| Compound | Space group | System | Functional | Remark | Result |
|---|---|---|---|---|---|
| Rb₃PbPu₃S₈ | R3̄m | - | r2SCAN+rVV10 | - | Pb 6s partial density of states at the Fermi level per eV per Pb atom 0.004; Pb 6p partial density of states at the Fermi level per eV per Pb atom 0.015; Pu 6d partial density of states at the Fermi level per eV per Pu atom 0.063; Pu 5f partial density of states at the Fermi level per eV per Pu atom 2.64; S 3p partial density of states at the Fermi level per eV per S atom 0.030 |
| Sm(IO₃)₃ | P2₁/c | F_O center, site 4e at 0.36 0.66 0.05 | DD-RSH-CAM | 4f levels left out | (+1/0) donor level above the valence band 3.39 eV; (+1/0) donor level below the conduction band 3.07 eV; (0/−1) acceptor level above the valence band 3.94 eV; (0/−1) acceptor level below the conduction band 2.52 eV |
| ordered Cd₀.₅Zn₀.₅Te | Cm | In_Cd center, site 2a at 0 0 0, in the growth that favours it most | r2SCAN+rVV10 with HSE06 band edges | further charges may be stable | midgap formation energy 0.23 eV |
| PbCd₂ZnSe₄ | Pm | +2.4% biaxial strain in the (001) plane | DFT (r2SCAN) | - | cell volume per atom 29 Å^3/atom |
| KNa₂SbCl₆ | R3 | - | r2SCAN+rVV10 | - | rate of change of the band gap with pressure -41.6 meV/GPa; calculated volumetric deformation potential of the energy gap 0.87 eV; calculated slope of the minimum direct gap vs. ln(V/V_0) 0.50 eV; bulk modulus under hydrostatic loading 21.0 GPa |
| BeZnSeTe | Pmm2 | -1% biaxial strain in the (010) plane | DFT (PBEsol) | - | static ε_r 10 |
| Cr₃MnNi₁₂ | P4/mmm | - | DFT (r2SCAN) | - | worst-axis ρ_0λ 15.4 ×10⁻¹⁶ Ω m²; spin polarisation of the current 19 % |
| Pb4SrTe5 | R-3m | -1.6% biaxial strain in the (0001) plane | PET-OMat-S (machine-learned potential) | - | strain energy E_s 2.752 meV per atom; ⟨σ_∥⟩ (tension positive) -0.771 GPa |
| LuV₂ | P6/mmm | - | DFT (r2SCAN) | - | c13 68.36 GPa; c33 170.1 GPa; c44 42.16 GPa; polycrystalline Poisson's ratio ν (Hill average) 0.312; longitudinal sound speed in the polycrystalline material 4.511 km/s; aggregate shear-wave velocity V_S 2.358 km/s |
| YP₇ | P2₁/c | - | HSE06 with spin–orbit coupling | - | undoped electrical conductivity over relaxation time along the best-conducting direction at 600 K 0.00036 ×10¹⁸ per Ω m s; undoped electrical conductivity over relaxation time along the best-conducting direction at 900 K 0.023 ×10¹⁸ per Ω m s; undoped σ/τ along the second-best conducting axis at 600 K 0.00019 ×10¹⁸ per Ω m s; undoped σ/τ along the second-best conducting axis at 900 K 0.011 ×10¹⁸ per Ω m s; smallest principal value of intrinsic σ/τ at 600 K 6.7e-05 ×10¹⁸ per Ω m s; smallest principal value of intrinsic σ/τ at 900 K 0.0051 ×10¹⁸ per Ω m s |
| Sr6Y2Ga4O15 | C2 | - | DFT (r2SCAN) | - | hole effective mass at 11° from the c axis 6.7 m_0; effective mass of holes at 11° to the bc-plane normal 22 m_0; effective mass of holes in the b direction 31 m_0 |
| hafnium yttrium aluminum oxynitride glass (Y/(Hf+Y+Al) = 0.3, Al/(Hf+Y+Al) = 0.1, N/(N+O) = 0.5) | - | - | r2SCAN+rVV10 | a learned potential made the glass | high-frequency relative permittivity (ε_∞) 5.52; relative permittivity ε_r (static) 22.8 |